First-principles data

Compound; Space group; Case; Method; Result
YFeCrO5; P21/c; -; r2SCAN+U; "effective DOS N_v (T = 300 K) 2.9e+19 per cm³; E(VB) − E(VB−1) in the spin channel of the valence-band maximum 0.12 eV; separation of the valence-band edges of the two spin channels 0.32 eV"
SrCr2(P2O7)2; P-1; -; r2SCAN+U and HSE06; "optical permittivity ε_opt 2.94; ionic dielectric constant 5.47; refractive index 1.72; birefringence Δn 0.039; R (below E_g) 0.069; optical polarizability 23.5 Å³ per formula unit"
Cr3Ge0.5Ir0.5; Pm-3n; random alloy; DFT-r2SCAN; mean magnitude of m_s(Cr) inside atomic spheres 2.41 Bohr magnetons
AlP₀.₈₇₅As₀.₁₂₅–GaP₀.₈₇₅As₀.₁₂₅ heterointerface on GaP(110); -; -; HSE06 + spin-orbit coupling; "conduction band offset E_c(GaP0.875As0.125) − E_c(AlP0.875As0.125) 0.604 eV; valence band offset E_v(AlP0.875As0.125) − E_v(GaP0.875As0.125) -0.567 eV; computed E_g(AlP0.875As0.125) 2.050 eV; computed E_g(GaP0.875As0.125) 2.086 eV"
TcSO₆F; #14; -; r2SCAN+rVV10; "band-gap shift per unit pressure -62.1 meV/GPa; computed volume deformation potential of the band gap a_V 0.93 eV; computed direct band gap deformation potential ∂E_g,dir/∂ln V 0.87 eV; bulk modulus of elasticity 15.0 GPa"
ThP₂O₆F₂; #164; -; r2SCAN+rVV10; "hull distance 31 meV per atom; cohesive energy (E_coh) 6.03 eV atom⁻¹; crystallographic density D_x 4.63 g cm⁻³; E_form (SOC) -3.096 eV atom⁻¹"
Al₃Sc(111) coating on Hf-ended HfB₂(0001); -; -; r2SCAN+rVV10; "work of separation W_sep 3.60 J m⁻²; interfacial work of adhesion (bounded above by 2γ of the metal) 3.00 J m⁻²; Young–Dupré contact angle 0 °; interlayer distance at the interface 2.53 Å"
SnPbS₃; #62; 119Sn Mössbauer spectroscopy; r2SCAN+rVV10; "Sn Mössbauer isomer shift with respect to CaSnO₃ or SnO₂ 1.13 mm/s; Sn Mössbauer ΔE_Q 0.44 mm/s; electric field gradient V_zz at Sn -5.07 ×10²¹ V/m²; tin electric field gradient (EFG) asymmetry parameter 0.57"